With MEAM (force field), we obtain for MnNi2 (space group P-3m1, trigonal) a unit cell volume (3 atoms) of 34.33 Å³.